1. La3Pt4Sn4 [Immm, orthorhombic]: r2SCAN real part of the dielectric constant at a wavelength of 633 nm 1.1, optical dielectric constant (imaginary part, 633 nm) 11
2. SrMg5Pt2 [Immm]: r2SCAN modulus of rigidity (G) 24.6 GPa, Young's modulus (Y) 63.6 GPa, transverse contraction ratio 0.29, calculated density 5.50 g/cm^3, bulk modulus B 50.2 GPa, universal elastic anisotropy index 0.51
3. CaF8LiU [I-4, tetragonal], (101)-oriented surface, outermost layer F, subsurface F and CaF and, on the other side, outermost layer Li, subsurface F: r2SCAN+U averaged surface energy E_surf 0.35 J/m^2, average isotropic surface stress (positive = tensile) -0.4 N/m
4. AgIn3 [R-3m, rhombohedral]: r2SCAN volume per atom 24 Å³/atom
5. K3Sr2IrO6 [C2/m]: r2SCAN minimum iridium–oxygen bond distance d_min 1.96 Å, minimum strontium–oxygen bond distance d_min 2.47 Å, minimum potassium–oxygen bond distance d_min 2.65 Å
6. Ba3CaZn4Sn4 [C2/m]: PBEsol theoretical E_gap 0.0 eV
7. LiGa(111) on an AuSn(0001) substrate: r2SCAN+rVV10 closest atomic contact across the interface 2.49 Å, contact potential difference Φ(LiGa) − Φ(AuSn) -1.62 eV
8. O12Ru2Sr6Ti [C2/m, monoclinic]: r2SCAN averaged Sr self-IFC 108 N/m, averaged Ti self-IFC 297 N/m, averaged Ru self-IFC 533 N/m, averaged O self-IFC 164 N/m
9. PdRhTe6 [R-3, rhombohedral]: r2SCAN+rVV10 product of resistivity and electron mean free path along the least favourable axis 22.0 ×10⁻¹⁶ Ω m²
10. nickel monoaluminide [Pmmn, orthorhombic]: PBEsol (remark: without LO-TO splitting) highest-frequency Γ mode without LO–TO splitting 362 cm^-1
11. GeIn7O8Pt [F-43m, cubic]: r2SCAN theoretical band gap with SOC 0.00 eV
12. ordered Ta2Ga0.5Al0.5C [P-6m2, hexagonal]: r2SCAN (remark: metallic, and in good metals electrons carry most of the heat) Wiedemann–Franz electronic thermal conductivity at 300 K 46 W/m·K, ratio of bulk to shear moduli (K/G) 1.67, longitudinal elastic wave velocity (vl) 5.54 km/s, transverse acoustic velocity 3.20 km/s, mean acoustic wave velocity 3.55 km/s, θD 436 K, glass limit of κ_lat 1.1 W/m·K